Computed values

Ce2HTe2F in No. 187; r²SCAN; energy above the convex hull: 14 meV atom⁻¹; cohesive energy: 4.77 eV/atom; crystal density: 6.68 g cm⁻³; formation energy with SOC: -2.126 eV/atom
ZnInAlSnN4 in No. 4, N monovacancy; the study of a defect in DD-RSH-CAM (with r2SCAN+rVV10's lattice and size correction); depth of the deepest anion vacancy level from the nearest band edge (DD-RSH-CAM): 0.44 eV